First-principles data

At the GFN1-xTB (tight binding) level, Al2GaAs3 (P3m1) shows a unit cell volume (Z = 1) of 134.6 Å³ and a volume per atom of 22.44 Å³. According to r2SCAN, ReTiC2 (P6_3/mmc) has a unit cell volume (8 atoms) of 79.52 Å³. At the SevenNet-0 (machine-learned potential) level, AuYS2 (C2/m) shows a unit cell volume of 218.0 Å³ and a number of atoms in the cell of 8. According to PBE+D3(BJ), Mg8S5Se3 (P3m1) has a unit cell volume of 376.1 Å³, a number of formula units Z of 1 and a volume per atom of 23.51 Å³. According to r2SCAN+D4, Al2TeSe (P2_1/m) has a unit cell volume of 228.7 Å³ and a number of formula units Z of 2. At the r2SCAN level, Hg2Pb3Te5 (C2/m) shows a unit cell volume (20 atoms) of 644.5 Å³ and a volume per atom of 32.23 Å³. According to HSE06, Ag2BaSe2 (P-3m1) has a unit cell volume of 134.4 Å³ and a number of formula units Z of 1. According to HSE06, NbZr3N4 (Pm-3m) has a unit cell volume of 92.14 Å³ and a number of atoms in the cell of 8. At the LDA level, nickel germanide (P6_3/mmc) shows a unit cell volume of 53.64 Å³, a number of atoms in the cell of 4 and a volume per atom of 13.41 Å³. According to PBEsol, PdCo3Fe4 (Im-3m) has a unit cell volume of 187.3 Å³ and a number of formula units Z of 2. According to r2SCAN+U, NiCuF4 (Pc) has a unit cell volume of 133.2 Å³, a number of formula units Z of 2 and a volume per atom of 11.10 Å³. According to r2SCAN, ordered Sn0.125Si0.875 (Pmm2) has a unit cell volume of 173.3 Å³ and a number of atoms in the cell of 8. According to r2SCAN, Si5C (P2/m) has a unit cell volume (12 atoms) of 198.1 Å³ and a volume per atom of 16.51 Å³. At the LDA level, ZnHfSi (I4/mmm) shows a unit cell volume of 184.0 Å³ and a number of formula units Z of 4. According to r2SCAN, Zn2Cr3N (P4_132) has a unit cell volume of 289.0 Å³, a number of formula units Z of 4 and a volume per atom of 12.04 Å³. According to r2SCAN, VCuAl2 (P4/mmm) has a unit cell volume of 54.48 Å³, a number of atoms in the cell of 4 and a volume per atom of 13.62 Å³.